Simulation summary

We ran MACE-MPA-0 (machine-learned potential) on orthorhombic SnGeO4 [Cmmm] and found that its unit cell volume is 133.5 Å³ and its number of formula units Z is 2.